{"formula": "Ho/AlP(001) contact", "xc": "r2SCAN with HSE06 band edges", "remark": "this method failed a lab check: a barrier's change between two contacts on one III–V crystal; this method failed a lab check: a barrier's change between two nitrides or other such compounds on Si or Ge; 4f levels left out", "n-type barrier height [eV]": 0.272, "p-type barrier height [eV]": 1.99}
{"formula": "monoclinic MoO2(10-1) on NiWO4(120)", "xc": "r2SCAN+rVV10 with HSE06 band edges", "remark": "this method failed a lab check: a barrier's change between two metals on one substrate", "n-type barrier height [eV]": 1.21, "p-type barrier height [eV]": 2.68}
{"formula": "ML MoSe2/Pd(110)", "xc": "r2SCAN+rVV10 with HSE06 band edges", "remark": "this method failed a lab check: a barrier's change between two contacts, against spectra", "n-type barrier height [eV]": 0.963, "p-type barrier height [eV]": 0.842}
{"formula": "fcc Co(100) on SrMg2Bi2(0001), coincidence cell 3", "xc": "r2SCAN+rVV10 with HSE06 band edges", "remark": "this method failed a lab check: a barrier's change between two metals on one substrate", "n-type barrier height [eV]": 0.274}
{"formula": "In(101) on AlSb(111)B", "xc": "r2SCAN+rVV10 with HSE06 band edges", "remark": "this method failed a lab check: a barrier's change between two metals on one substrate", "n-type barrier height [eV]": 1.12, "p-type barrier height [eV]": 0.43}
{"formula": "Pm-3m YZn(110) on I-43m Li3NbO4(110)", "xc": "r2SCAN+rVV10 with HSE06 band edges", "remark": "this method failed a lab check: a barrier's change between two metals on one substrate", "n-type barrier height [eV]": 0.63, "p-type barrier height [eV]": 4.86}
{"formula": "P21212 Pd7Se4(010) on F-43m TiPtGe(110)", "xc": "r2SCAN+rVV10 with HSE06 band edges", "remark": "this method failed a lab check: a barrier's change between two metals on one substrate", "n-type barrier height [eV]": 1.02, "p-type barrier height [eV]": 0.485}
{"formula": "YSe/GaN(0001) contact", "xc": "r2SCAN with HSE06 band edges", "remark": "this method failed its lab check", "n-type barrier height [eV]": 0.01, "p-type barrier height [eV]": 3.15}
{"formula": "ScB12(110) on c-BN(110)", "xc": "r2SCAN+rVV10 with HSE06 band edges", "remark": "this method failed a lab check: a barrier's change between two metals on one substrate", "n-type barrier height [eV]": 2.22, "p-type barrier height [eV]": 3.58}
{"formula": "AlB2-type YSi2(11-20) on InN(10-10)", "xc": "r2SCAN+rVV10 with HSE06 band edges", "remark": "this method failed a lab check: a barrier's change between two metals on one substrate", "n-type barrier height [eV]": -0.728, "p-type barrier height [eV]": 1.41}
{"formula": "PdSi/InAlAs2(110) contact", "xc": "r2SCAN with HSE06 band edges", "remark": "this method failed a lab check: a barrier's change between two contacts on one III–V crystal; this method failed a lab check: a barrier's change between two nitrides or other such compounds on Si or Ge", "n-type barrier height [eV]": 0.62, "p-type barrier height [eV]": 0.74}
{"formula": "Cr3Ge on 4H-SiC(000-1)", "xc": "r2SCAN with HSE06 band edges", "remark": "this method failed its lab check", "n-type barrier height [eV]": 1.18, "p-type barrier height [eV]": 1.96}
{"formula": "P6222 NbSi2(0001) on P63/mmc WS2(0001)", "xc": "r2SCAN+rVV10 with HSE06 band edges", "remark": "this method failed a lab check: a barrier's change between two metals on one substrate", "n-type barrier height [eV]": 0.452, "p-type barrier height [eV]": 1.05}
{"formula": "RuAl(111) on BaB2O4(11-20)", "xc": "r2SCAN+rVV10 with HSE06 band edges", "remark": "this method failed a lab check: a barrier's change between two metals on one substrate", "n-type barrier height [eV]": 2.22, "p-type barrier height [eV]": 4.51}
{"formula": "Lu3Si5 on Si(001)", "xc": "r2SCAN with HSE06 band edges", "remark": "this method failed its lab check", "n-type barrier height [eV]": 0.05, "p-type barrier height [eV]": 1.07}
{"formula": "IrO2(101) on SrGeTeO6(11-20)", "xc": "r2SCAN+rVV10 with HSE06 band edges", "remark": "this method failed a lab check: a barrier's change between two metals on one substrate", "n-type barrier height [eV]": 2.69, "p-type barrier height [eV]": 2.56}